formula	symmetry	method	remark	total spin moment [μB/formula unit]
Li9Cr3N8	No. 25	r2SCAN	-	0.00
AuHfO3	No. 47	r2SCAN	-	0.00
Sc5Si2Se2	Cmce	r2SCAN	-	2.21
Pt5Te4	No. 14	LDA	-	0.00
Cu2ZnGeTeS3	No. 8	HSE06	-	0.00
CaFe2(PO4)2	No. 14	r2SCAN+U	-	0.00
LiMgAs	No. 216	r2SCAN+rVV10	-	0.00
InSb4Te7	P-3m1	r2SCAN+rVV10	-	0.00
Os4Be2Si3	No. 139	r2SCAN	-	0.00
TlCrSe2	No. 160	r2SCAN	-	3.0
ZrTiTe3	No. 148	r2SCAN	the magnetic order is undecided	0.00
Na3CrH6	No. 12	HSEsol	another spin order may be lower	3.0
InVO4	Pnma	r2SCANh	-	0.00
ZnMnGa4Se8	No. 5	r2SCAN+rVV10	-	0.00
CuIn5Te8	C2	r2SCAN+rVV10	-	0.00
hexagonal Bi2Ge2Te5	-	r2SCAN+D4	-	0.00
Sc2MoN4	No. 160	r2SCAN	-	0.00
TiS	P-6m2	PBE	-	0.00
ScFe4Si2	No. 136	r2SCAN	another spin order may be lower	6.76
TlSnSbSe3	C2/m	r2SCAN+rVV10	-	0.00
Hf2TaNbC4	No. 166	r2SCAN	-	0.00
Ni3SeO6	No. 146	PBE+U	not the ground state	6.0
Sr2Nb2O7 (strontium pyroniobate)	No. 12	r2SCAN	-	0.00
AsN3S20Cl4	No. 1	r2SCAN+D4	-	0.00